{"compound": "monoclinic VCs3As2", "space_group": "C2/c, no. 15", "method": "the learned potential PET-OMATPES, at its own relaxed structure and not DFT's", "volume V after geometry optimisation with a machine-learned force field [Å3/atom]": 41.13, "MLIP formation energy (MLIP-relaxed structures) [eV atom⁻¹]": -0.526, "ΔE_MLIP vs. competing phases (all phases MLIP-relaxed) [meV per atom]": 25}
{"compound": "tetragonal Al2InRh2", "space_group": "P4mm, no. 99", "method": "the learned potential PET-MAD, at its own relaxed structure and not DFT's", "volume V after geometry optimisation with a machine-learned force field [Å3/atom]": 15.61, "MLIP formation energy (MLIP-relaxed structures) [eV atom⁻¹]": -0.881, "ΔE_MLIP vs. competing phases (all phases MLIP-relaxed) [meV per atom]": 54}